Within r2SCAN, with the LDA for the positron, Ni7PtSi8 in P-1 is found to have a positron lifetime in the perfect crystal of 119 ps. Within r2SCAN+rVV10, Y4Te2SeS4 in C2/m is found to have a mean Bader basin volume (Y) of 14.9 Å³, a mean Bader basin volume (Te) of 38.9 Å³, a mean Bader basin volume (Se) of 39.5 Å³ and a mean Bader basin volume (S) of 28.6 Å³. Ba3In2O5F2 in I4/mmm was studied in HSE, where its calculated band gap equals 3.21 eV. Nb5Ag in P4/mmm was studied in r²SCAN (remark: without LO-TO splitting), where its top optical phonon equals 226 cm-1. Within HSE, Fe2O3 in P-6m2 is found to have a calculated band gap of 3.90 eV. In experiments on Fe2O3 (R-3c), the band gap is 2.1 eV (300 K). Within r²SCAN, Sr4Zr3TiO12 in P-1 is found to have a strongest infrared line of 174 cm-1, a strongest infrared line's intensity of 3812 km/mol, a total infrared intensity of 29046 km/mol and a highest polar longitudinal frequency of 732 cm-1. Within r²SCAN, Ba2Zn5Al3 in P-4m2 is found to have a mean Bader charge (Ba) of 1.18 e, a mean Bader charge (Zn) of -0.41 e and a mean Bader charge (Al) of -0.10 e. Within HSE, Pt3In2Sn2 in C2/m is found to have a calculated band gap of 0.00 eV.